Computed values

DFT (r2SCAN) run on Mg4Ir2GeSi in P-6m2 finished: reflectance (450 nm) = 50 %, reflectance (550 nm) = 50 %, reflectance (633 nm) = 50 %, reflectance (650 nm) = 49 %
DFT (r2SCAN) run on copper iridium oxide Cu2IrO6 in Pnnm finished: reflectance (450 nm) = 56 %, reflectance (550 nm) = 56 %, reflectance (633 nm) = 58 %, reflectance (650 nm) = 57 %